When the Ga-Sn compound Ga7Sn6 [R-3m, rhombohedral] is calculated with r²SCAN, the electrons per atom (filled shells, Sn 5p) is 2.2 and the band centre from the Fermi level (filled shells, Sn 5p) is -3.21 eV. When Rb2PtI4Cl2 [C2/m, monoclinic] is calculated with r2SCAN+SOC, the valence spin splitting is 0.00 meV, the valence spin splitting coefficient α is 0.00 eV Å, the conduction spin splitting is 0.00 meV and the conduction spin splitting coefficient α is 0.00 eV Å.